DFT results

When tetragonal intermetallic FeRu₃Al₄ in I4/mmm, tetragonal is calculated with r2SCAN, the net spin moment is 0.0 μB per atom.

We ran r²SCAN+rVV10 on trigonal Mg₃Si₂O₅(OH)₄ in P31m, trigonal (300 K) and found that its LTC along the c-axis is 3.6 W/(m·K). Experiment gives it a thermal conductivity of 2.33 W/(m K) (lizardite, 298 K).

When a B_Si center in β-trisilicon tetranitride is calculated with r²SCAN with HSE06 band edges, the transition level ε(0/1-) measured from the VBM is 1.03 eV and the transition level ε(0/1-) measured down from the CBM is 4.74 eV.

When tetragonal titanium nickel germanide Ti₂Ni₉Ge in P4/mmm, tetragonal is calculated with r2SCAN, the imaginary part of the interband dielectric function at 0.5 eV is 21, the imaginary part of the interband dielectric function at 0.75 eV is 43, the imaginary part of the interband dielectric function at 1 eV is 53, the imaginary part of the interband dielectric function at 1.25 eV is 55, the imaginary part of the interband dielectric function at 1.5 eV is 59 and the imaginary part of the interband dielectric function at 2 eV is 32.

When RbKPoSe4 in Cm is calculated with r²SCAN+rVV10, the distance to the convex hull is 3 meV atom⁻¹, the cohesive energy per atom is 2.91 eV/atom, the density is 4.91 g/cm³ and the formation energy with SOC is -0.754 eV/atom.

When tetragonal lanthanum nickel rhodium phosphide LaNiRhP₂ in P4/nmm, tetragonal is calculated with r2SCAN, the compression modulus is 151 GPa.

When orthorhombic cerium magnesium nitride CeMgN₂ in Pnma, orthorhombic is calculated with r2SCAN, the main component V_zz of the EFG tensor at Ce is -11.0 ×10²¹ V/m², the η of the EFG at Ce is 0.23, the main component V_zz of the EFG tensor at Mg is -1.03 ×10²¹ V/m², the η of the EFG at Mg is 0.56, the magnitude of the Mg quadrupole coupling constant is 4.97 MHz and the highest ν_NQR(Mg) is 1.41 MHz.

When monoclinic rhodium(IV) fluoride (RhF₄) in P2₁/c, monoclinic is calculated with r²SCAN+rVV10, the slope of E_g versus pressure is 0.4 meV/GPa, the calculated band gap volume deformation potential is -0.01 eV, the calculated derivative of the smallest direct gap with respect to ln V is -0.05 eV, the volume dependence of the magnetic moment, ∂ln m/∂ln V is 0.08 and the modulus of hydrostatic compression is 31.8 GPa.